DFT results

Formula, Symmetry, Method, Result
Pr3Re2O9, P-1, HSE06, cell volume 379.7 Å³; number of formula units Z 2
ZnCd5Se6, P31m, PET-OMat-S (machine-learned potential), unit cell volume (12 atoms) 345.2 Å³; volume per atom 28.77 Å³
Ni3Pt13, Amm2, r2SCAN, cell volume V 468.2 Å³; number of formula units Z 2
ordered Hf0.5Zr0.5ReSi, Amm2, PBE, unit-cell volume (36 atoms) 576.7 Å³; volume per atom 16.02 Å³
YCoC, P4_2/mmc, PBEsol, unit-cell volume 87.72 Å³; number of formula units Z 2; volume per atom 14.62 Å³
MnCr2Te4, C2/m, PBEsol, unit cell volume 315.6 Å³; number of atoms in the cell 14
Ba3Sr3Mg3Zn2HgN3, Pmmm, r2SCAN, unit cell volume 389.6 Å³; number of formula units Z 1
Rb2Pb2STe2, C2/m, PBEsol, volume of the unit cell (14 atoms) 562.9 Å³
In4SiS4, I-4, r2SCAN+rVV10, unit-cell volume (18 atoms) 482.6 Å³
Bi2RuAlO6, P4/mmm, PBE, cell volume V (10 atoms) 118.2 Å³; volume per atom 11.82 Å³
tetragonal CsAuCl3 perovskite, -, PET-OMat-S (machine-learned potential), unit cell volume (20 atoms) 663.0 Å³; volume per atom 33.15 Å³
Cs2Al2P2S, C2/m, HSE06, unit cell volume (Z = 2) 392.9 Å³